Y3RuNi2 (P4/mmm) by HSE06 -> elastic constant C33 141.3 GPa, elastic constant C44 35.28 GPa, Poisson's ratio (Hill average) 0.318, longitudinal speed of sound in a polycrystal 4.611 km/s, transverse speed of sound in a polycrystal 2.382 km/s, elastic Debye temperature 296.1 K
LaPt4CuGa2 (R-3m) by r2SCAN -> electrons per atom (filled shells, La 5d) 2.0, band centre from the Fermi level (filled shells, La 5d) -2.29 eV, electrons per atom (filled shells, La 4f) 0.2, band centre from the Fermi level (filled shells, La 4f) -1.74 eV, electrons per atom (filled shells, Pt 5d) 9.0, band centre from the Fermi level (filled shells, Pt 5d) -3.37 eV